{"compound": "Sr2LaNbO6", "space_group": "C2/m", "method": "DFT-LDA", "unit cell volume [Å³]": 290.1, "number of atoms in the cell": 20, "volume per atom [Å³]": 14.50}
{"compound": "Ru7Ge3Si", "space_group": "P-6m2", "method": "DFT (PBEsol)", "unit cell volume [Å³]": 159.4, "number of atoms in the cell": 11}
{"compound": "dilithium peroxide", "space_group": "P-6m2, hexagonal", "method": "HSE06 hybrid DFT", "unit cell volume [Å³]": 32.83, "number of atoms in the cell": 4}
{"compound": "Ti3Ir2PtAl3", "space_group": "P-62m", "method": "SevenNet-l3i5 (machine-learned potential)", "unit cell volume [Å³]": 137.7, "number of formula units Z": 1}
{"compound": "Na(O2)2", "space_group": "C2/m", "method": "HSE06 hybrid DFT", "unit cell volume (10 atoms) [Å³]": 139.3}
{"compound": "LiAgCl2", "space_group": "Pmmn, orthorhombic", "method": "PET-MAD-S 1.6 (machine-learned potential)", "unit cell volume (8 atoms) [Å³]": 155.2}
{"compound": "Ag3Sb", "space_group": "Pmmn, orthorhombic", "method": "DFT (PBEsol)", "unit cell volume (Z = 2) [Å³]": 149.0}
{"compound": "Ce2Pt8Zn9", "space_group": "R-3m, rhombohedral", "method": "DFT (PBE)", "unit cell volume (hexagonal axes, 57 atoms) [Å³]": 939.4}
{"compound": "La2YB3N6", "space_group": "P-1", "method": "r²SCAN+rVV10", "unit cell volume [Å³]": 291.8, "number of atoms in the cell": 24}
{"compound": "NaGaSeTe", "space_group": "P4mm, tetragonal", "method": "DFT (PBEsol)", "unit cell volume [Å³]": 93.41, "number of atoms in the cell": 4}
{"compound": "Sc2AuAg", "space_group": "Pmma, orthorhombic", "method": "r2SCAN meta-GGA", "unit cell volume (Z = 2) [Å³]": 163.1}
{"compound": "Na2BrI", "space_group": "R-3m", "method": "MS0", "unit cell volume (hexagonal axes) [Å³]": 355.8, "number of formula units Z": 3}
{"compound": "BaHgCu2P2", "space_group": "P-3m1, trigonal", "method": "SevenNet-0 (machine-learned potential)", "remark": "doubtful: it relaxed to a cell whose proportions differ from the given one's by over 8%", "unit cell volume (6 atoms) [Å³]": 124.9}
{"compound": "Ba4BiAsI2", "space_group": "P2/m, monoclinic", "method": "r²SCAN+rVV10", "unit cell volume [Å³]": 349.9, "number of formula units Z": 1}
{"compound": "AgCuPdSn", "space_group": "F-43m, cubic", "method": "DFT-LDA", "unit cell volume [Å³]": 249.1, "number of formula units Z": 4}
{"compound": "Ca3In2Ga", "space_group": "Cmmm, orthorhombic", "method": "HSE06 hybrid DFT", "unit cell volume [Å³]": 329.1, "number of formula units Z": 2, "volume per atom [Å³]": 27.43}
{"compound": "BeZn3TeS3", "space_group": "R3m, rhombohedral", "method": "DFT (PBEsol)", "unit cell volume (hexagonal axes) [Å³]": 475.7, "number of formula units Z": 3}
{"compound": "Sr7Cu16ZnO24", "space_group": "Pmm2", "method": "r²SCAN+U", "unit cell volume [Å³]": 620.6, "number of atoms in the cell": 48, "volume per atom [Å³]": 12.93}
{"compound": "Hf4TiCrC2N4", "space_group": "Amm2, orthorhombic", "method": "PET-OMat-S (machine-learned potential)", "unit cell volume [Å³]": 271.7, "number of atoms in the cell": 24}
{"compound": "Hf6MnSe2", "space_group": "P-62m, hexagonal", "method": "r2SCAN meta-GGA", "unit cell volume [Å³]": 170.0, "number of atoms in the cell": 9}
{"compound": "Rh2Pd3", "space_group": "I4/mmm, tetragonal", "method": "HSE06 hybrid DFT", "unit cell volume [Å³]": 143.2, "number of formula units Z": 2}
{"compound": "SrBaZr2O6", "space_group": "P4/mmm, tetragonal", "method": "DFT (PBEsol)", "unit cell volume (10 atoms) [Å³]": 143.7}
{"compound": "YIn2Al", "space_group": "P4/mmm, tetragonal", "method": "r2SCAN meta-GGA", "unit cell volume [Å³]": 91.10, "number of atoms in the cell": 4, "volume per atom [Å³]": 22.78}
{"compound": "Mo2GeSi3", "space_group": "P4mm, tetragonal", "method": "r2SCAN meta-GGA", "unit cell volume [Å³]": 82.77, "number of formula units Z": 1}